{"compound": "GaInTl2Te4", "space_group": "I-42m, No. 121", "method": "r2SCAN+rVV10", "total spin moment [μB/formula unit]": 0.00}
{"compound": "RhW31", "space_group": "Fm-3m, No. 225", "method": "r²SCAN", "net magnetic moment [μB per formula unit]": 0.00}
{"compound": "CuAsF5", "space_group": "C2/c", "method": "r2SCAN+rVV10", "net magnetic moment [μB per formula unit]": 0.00}
{"compound": "NiPd2", "space_group": "I4/mmm, No. 139", "method": "r²SCAN", "net moment per formula unit [μB]": 1.65}
{"compound": "Mo5W", "space_group": "Cmmm, No. 65", "method": "r²SCAN", "magnetic moment per formula unit [μB]": 0.00}
{"compound": "V2Pd5", "space_group": "C2/c", "method": "r²SCAN", "remark": "another spin order may be lower", "net moment [μB/formula unit]": 3.77}
{"compound": "GaFe11Y", "space_group": "P4/nmm, No. 129", "method": "r²SCAN", "total magnetic moment [μB/formula unit]": 29.32}
{"compound": "WBaF8", "space_group": "P212121, No. 19", "method": "r²SCAN", "total spin moment [μB/formula unit]": 0.00}
{"compound": "Th2SbP", "space_group": "R-3m, No. 166", "method": "r²SCAN", "magnetic moment [μB/formula unit]": 0.00}
{"compound": "InZrSc6", "space_group": "P4/mmm, No. 123", "method": "r²SCAN", "total spin moment per formula unit [μB]": 0.00}
{"compound": "Be2ZnMgTe4", "space_group": "I-4, No. 82", "method": "r²SCAN", "total spin moment per formula unit [μB]": 0.00}
{"compound": "GaSi2As", "space_group": "I-42d, No. 122", "method": "r2SCAN+rVV10", "net magnetic moment [μB/formula unit]": 0.00}
{"compound": "Au2TmCa", "space_group": "Fm-3m, No. 225", "method": "r²SCAN", "remark": "4f moments left out", "net magnetic moment [μB/formula unit]": 0.00}
{"compound": "Na3CeMn2Se6", "space_group": "C2/m", "method": "r²SCAN", "magnetic moment [μB per formula unit]": 9.0}
{"compound": "Sc5S4Cl2", "space_group": "R-3m, No. 166", "method": "r²SCAN", "net moment [μB/formula unit]": 0.00}
{"compound": "lutetium oxyiodide (LuOI)", "space_group": "P4/nmm, No. 129", "method": "r2SCAN+D3", "total magnetic moment [μB per formula unit]": 0.00}